- MgHgS2 (space group P-4m2): r2SCAN shifted to the HSE06 gap long-wavelength refractive index 2.33, electronic contribution to the dielectric constant 5.45, RI at 589 nm 2.63, long-wavelength birefringence 0.009, optical anisotropy Δn (589 nm) 0.145, photon energy hν at the 1 per micron onset of direct absorption 2.11 eV
- C9H9F3N4O4 (space group P-1): r2SCAN+rVV10 shifted to the HSE06 gap long-wavelength refractive index 1.68, electronic contribution to the dielectric constant 2.81, RI at 589 nm 1.71, long-wavelength birefringence 0.334, optical anisotropy Δn (589 nm) 0.377, Abbe coefficient 26